DFT results

Task: estimate the PBEsol result for LuZnAsO (space group No. 129).
Answer: cell volume 129.3 Å³ and number of atoms in the cell 8

Q: What does r2SCAN+rVV10 give for SnIn<sub>4</sub>S<sub>7</sub> (space group No. 164)?
A: The cell volume is 272.4 Å³ and the number of formula units Z is 1.

Task: estimate the LDA result for Na2ZnSnO4 (space group P1).
Answer: unit cell volume (Z = 3) 263.6 Å³

Task: estimate the HSEsol result for Zn3As2 (space group P42/nmc).
Answer: unit cell volume 799.6 Å³ and number of formula units Z 8